{"formula": "film of cubic K2Se(111) on rhombohedral RhF3(01-12)", "xc": "r2SCAN+rVV10", "W_sep [J/m²]": 1.09, "minimum interfacial distance [angstrom]": 2.45, "interface dipole (ID) [eV]": -4.83}
{"formula": "film of SiO2(001) (I-42d) on hexagonal AlN(10-10)", "xc": "r2SCAN+rVV10", "W_sep [J/m²]": 1.87, "minimum interfacial distance [angstrom]": 1.71, "interface dipole (ID) [eV]": 2.02}
{"formula": "film of cubic SrCl2(110) on rhombohedral RbSmO2(10-14)", "xc": "r2SCAN+rVV10", "W_sep [J/m²]": 0.577, "minimum interfacial distance [angstrom]": 2.39, "interface dipole (ID) [eV]": 1.08}
{"formula": "Ag(111) bonded to Ta2Si(101) (CuAl2 structure)", "xc": "r2SCAN+rVV10", "W_sep [J/m²]": 2.60, "min(W_sep, 2γ_metal) [J/m²]": 2.48, "contact angle θ [°]": 0, "equilibrium interfacial distance d_0 [angstrom]": 2.16}
{"formula": "film of cubic GaAs(110) on cubic AgBr(100), lattice match 3", "xc": "r2SCAN+rVV10", "W_sep [J/m²]": 0.413, "minimum interfacial distance [angstrom]": 2.49, "interface dipole (ID) [eV]": -0.336}
{"formula": "film of bcc W(110) on 4H SiC(10-10)", "xc": "r2SCAN+rVV10", "remark": "this method failed a lab check: work of separation", "W_sep [J/m²]": 4.01}
{"formula": "film of rhombohedral Ge4As2Te7(0001) on cubic PbTe(111)", "xc": "r2SCAN+rVV10", "W_sep [J/m²]": 0.28, "minimum interfacial distance [angstrom]": 3.27, "interface dipole (ID) [eV]": 0.05}
{"formula": "I4/mcm AgAuF4(100) on P63mc InN(10-10)", "xc": "r2SCAN+rVV10", "W_sep [J/m²]": 1.88, "minimum interfacial distance [angstrom]": 2.01, "interface dipole (ID) [eV]": 1.04}
{"formula": "film of cubic Bi4Si3O12(100) on cubic SrTe(100)", "xc": "r2SCAN+rVV10", "W_sep [J/m²]": 0.73, "minimum interfacial distance [angstrom]": 2.34, "interface dipole (ID) [eV]": -0.11}
{"formula": "film of fcc Al(111) on tetragonal Cu2HgGeS4(103), lattice match 2", "xc": "r2SCAN+rVV10", "remark": "this method failed a lab check: work of separation", "W_sep [J/m²]": 1.09}
{"formula": "film of cubic LuRh2(111) on tetragonal CoGa3(111)", "xc": "r2SCAN+rVV10", "W_sep [J/m²]": 3.30, "minimum interfacial distance [angstrom]": 2.46, "work function of LuRh2 minus that of CoGa3 [eV]": 0.79}
{"formula": "Fm-3m Ag(111) on R-3m Sb2Te3(0001)", "xc": "r2SCAN+rVV10", "remark": "this method failed a lab check: work of separation", "W_sep [J/m²]": 0.810}
{"formula": "film of orthorhombic Sb2Se3(100) on orthorhombic AlInN2(100) [wurtzite (11-20)]", "xc": "r2SCAN+rVV10", "W_sep [J/m²]": 1.01, "minimum interfacial distance [angstrom]": 2.14, "interface dipole (ID) [eV]": 0.16}
{"formula": "film of tetragonal MoSi2(101) on tetragonal CuInS2(101)", "xc": "r2SCAN+rVV10", "remark": "this method failed a lab check: work of separation", "W_sep [J/m²]": 1.33}
{"formula": "film of rhombohedral Bi2Te2S(0001) on hexagonal WSe2(0001)", "xc": "r2SCAN+rVV10", "W_sep [J/m²]": 0.263, "minimum interfacial distance [angstrom]": 3.60, "interface dipole (ID) [eV]": 0.0334}
{"formula": "I41/amd CaCrO4(100) on R-3m Ca2PI(0001)", "xc": "r2SCAN+rVV10", "W_sep [J/m²]": 0.153, "minimum interfacial distance [angstrom]": 3.13, "interface dipole (ID) [eV]": 0.233}
{"formula": "film of fcc Ag(100) on monoclinic TaSb2(20-1)", "xc": "r2SCAN+rVV10", "W_sep [J/m²]": 1.57, "minimum interfacial distance [angstrom]": 2.66, "work function of Ag minus that of TaSb2 [eV]": -0.59}
{"formula": "film of cubic GaSb(110) on orthorhombic RuSb2(010)", "xc": "r2SCAN+rVV10", "W_sep [J/m²]": 1.34, "minimum interfacial distance [angstrom]": 2.65, "interface dipole (ID) [eV]": -0.267}
{"formula": "Hf(0001) bonded to InTaO4(010) (wolframite structure)", "xc": "r2SCAN+rVV10", "remark": "this method failed its lab check", "W_sep [J/m²]": 3.29, "min(W_sep, 2γ_metal) [J/m²]": 3.29, "contact angle θ [°]": 59}
{"formula": "film of fcc Rh(111) on rhombohedral ZnPdF6(01-12)", "xc": "r2SCAN+rVV10", "remark": "this method failed a lab check: work of separation", "W_sep [J/m²]": 2.18}
{"formula": "film of cubic Fe(110) on D03 Fe3Si(110)", "xc": "r2SCAN+rVV10", "W_sep [J/m²]": 5.44, "minimum interfacial distance [angstrom]": 2.40, "work function of Fe minus that of Fe3Si [eV]": 0.264}
{"formula": "film of cubic InSb(100) on matlockite-type PbBrF(001)", "xc": "r2SCAN+rVV10", "W_sep [J/m²]": 0.20, "minimum interfacial distance [angstrom]": 3.32}
{"formula": "film of orthorhombic PtSi(011) on hexagonal BaAg5(10-10)", "xc": "r2SCAN+rVV10", "W_sep [J/m²]": 2.20, "minimum interfacial distance [angstrom]": 2.39, "work function of PtSi minus that of BaAg5 [eV]": 2.19}
{"formula": "film of cubic CsF(100) on SnSe(010) (Cmcm)", "xc": "r2SCAN+rVV10", "W_sep [J/m²]": 0.324, "minimum interfacial distance [angstrom]": 3.27, "interface dipole (ID) [eV]": -0.750}